1. TiAgAuZn in F-43m: r2SCAN position of the reflectivity dip 390 nm, reflectivity at the dip wavelength 34 %
2. hexagonal LuPdSn in P-62m: r2SCAN position of the reflectivity dip 470 nm, reflectivity at the dip wavelength 41 %
3. orthorhombic Mg6AuGa5 in Cmmm: r2SCAN position of the reflectivity dip 460 nm, reflectivity at the dip wavelength 57 %
4. Sr2Ni6B in Fm-3m: r2SCAN position of the reflectivity dip 700 nm, reflectivity at the dip wavelength 36 %